First-principles data

Q: What does a learned potential, on a structure that it relaxed and DFT didn't give for the tantalum molybdenum carbide Ta$_{2}$Mo$_{2}$C$_{3}$ in R-3m (partner: Co(0001), face: (0 0 1))?
A: The W$_{ad}$ on Co(0001) (MLIP energies and geometry, not DFT-relaxed) is 4.92 J/m^2.